Calculated properties

Formula  Symmetry  Method  Remark  Result
ZrLaSb  P4/nmm  r2SCAN+rVV10  -  stiffness matrix element C$_{11}$ 111 GPa; stiffness matrix element C$_{12}$ 70.8 GPa; stiffness matrix element C$_{13}$ 48.9 GPa; stiffness matrix element C$_{33}$ 125 GPa; stiffness matrix element C$_{44}$ 39.4 GPa; stiffness matrix element C$_{66}$ 65.5 GPa
BiTeO4  C2  r2SCAN  -  stiffness matrix element C$_{44}$ 46.1 GPa; stiffness matrix element C$_{55}$ 49.0 GPa; stiffness matrix element C$_{66}$ 34.9 GPa; stiffness matrix element C$_{15}$ -4.8 GPa; stiffness matrix element C$_{25}$ -6.2 GPa; stiffness matrix element C$_{35}$ 8.0 GPa
Ag$_3$Sr$_4$Ge  Pmm2  r2SCAN  -  stiffness matrix element C$_{11}$ 44.6 GPa; stiffness matrix element C$_{12}$ 20.4 GPa; stiffness matrix element C$_{13}$ 24.7 GPa; stiffness matrix element C$_{22}$ 60.0 GPa; stiffness matrix element C$_{23}$ 23.3 GPa; stiffness matrix element C$_{33}$ 46.8 GPa
YNiSiC  P4/nmm  r2SCAN  -  stiffness matrix element C$_{11}$ 228 GPa; stiffness matrix element C$_{12}$ 104 GPa; stiffness matrix element C$_{13}$ 97.1 GPa; stiffness matrix element C$_{33}$ 268 GPa; stiffness matrix element C$_{44}$ 59.0 GPa; stiffness matrix element C$_{66}$ 104 GPa
C$_{12}$H$_{11}$IO$_4$  P$\bar{1}$  r2SCAN+rVV10  -  stiffness matrix element C$_{44}$ 9.7 GPa; stiffness matrix element C$_{55}$ 2.2 GPa; stiffness matrix element C$_{66}$ 3.7 GPa; stiffness matrix element C$_{14}$ -0.6 GPa; stiffness matrix element C$_{15}$ 0.9 GPa; stiffness matrix element C$_{16}$ 2.2 GPa
Ti$_2$ZrTe  Cmcm  r2SCAN  -  stiffness matrix element C$_{11}$ 139 GPa; stiffness matrix element C$_{12}$ 70.8 GPa; stiffness matrix element C$_{13}$ 129 GPa; stiffness matrix element C$_{22}$ 187 GPa; stiffness matrix element C$_{23}$ 85.1 GPa; stiffness matrix element C$_{33}$ 143 GPa
C$_{14}$H$_{28}$CoN$_2$O$_{12}$  P$\bar{1}$  r2SCAN+U+rVV10  -  stiffness matrix element C$_{44}$ 30.0 GPa; stiffness matrix element C$_{55}$ 9.0 GPa; stiffness matrix element C$_{66}$ 5.6 GPa; stiffness matrix element C$_{14}$ -4.4 GPa; stiffness matrix element C$_{15}$ 2.5 GPa; stiffness matrix element C$_{16}$ 1.5 GPa
Rh$_2$HfSc  Fm$\bar{3}$m  r2SCAN  elastically unstable  stiffness matrix element C$_{11}$ 162 GPa; stiffness matrix element C$_{12}$ 174 GPa; stiffness matrix element C$_{44}$ 60.4 GPa
Rb$_2$Zn(H$_2$P$_2$O$_7$)$_2$·2H$_2$O  P$\bar{1}$  r2SCAN  -  stiffness matrix element C$_{11}$ 69.6 GPa; stiffness matrix element C$_{12}$ 7.8 GPa; stiffness matrix element C$_{13}$ 7.4 GPa; stiffness matrix element C$_{22}$ 49.2 GPa; stiffness matrix element C$_{23}$ 12.5 GPa; stiffness matrix element C$_{33}$ 52.1 GPa
Ba$_2$NbO$_9$P$_2$F  P2$_1$  r2SCAN  -  stiffness matrix element C$_{46}$ -1.0 GPa
Al$_2$PtFe  Fm$\bar{3}$m  r2SCAN  -  stiffness matrix element C$_{11}$ 235 GPa; stiffness matrix element C$_{12}$ 117 GPa; stiffness matrix element C$_{44}$ 114 GPa
C35H24N2O14Rh2  P-1  r2SCAN+rVV10  -  stiffness matrix element C$_{11}$ 59.0 GPa; stiffness matrix element C$_{12}$ 5.1 GPa; stiffness matrix element C$_{13}$ 6.7 GPa; stiffness matrix element C$_{22}$ 20.8 GPa; stiffness matrix element C$_{23}$ 6.0 GPa; stiffness matrix element C$_{33}$ 18.2 GPa
CrGaSbO$_6$  P4$_2$nm  r2SCAN+U  -  stiffness matrix element C$_{11}$ 299 GPa; stiffness matrix element C$_{12}$ 190 GPa; stiffness matrix element C$_{13}$ 163 GPa; stiffness matrix element C$_{33}$ 462 GPa; stiffness matrix element C$_{44}$ 73.6 GPa; stiffness matrix element C$_{66}$ 220 GPa
C$_{28}$H$_{32}$Cl$_2$MnN$_8$O$_2$  P$\bar{1}$  r2SCAN+rVV10  -  stiffness matrix element C$_{45}$ -2.0 GPa; stiffness matrix element C$_{46}$ 1.3 GPa; stiffness matrix element C$_{56}$ -1.3 GPa
C$_9$H$_6$FNO$_3$S  P$\bar{1}$  r2SCAN+rVV10  -  stiffness matrix element C$_{11}$ 19.5 GPa; stiffness matrix element C$_{12}$ 9.5 GPa; stiffness matrix element C$_{13}$ 7.1 GPa; stiffness matrix element C$_{22}$ 15.6 GPa; stiffness matrix element C$_{23}$ 9.1 GPa; stiffness matrix element C$_{33}$ 49.3 GPa
PdSmP  P6$_3$/mmc  r2SCAN  -  stiffness matrix element C$_{11}$ 222 GPa; stiffness matrix element C$_{12}$ 107 GPa; stiffness matrix element C$_{13}$ 76.2 GPa; stiffness matrix element C$_{33}$ 152 GPa; stiffness matrix element C$_{44}$ 46.6 GPa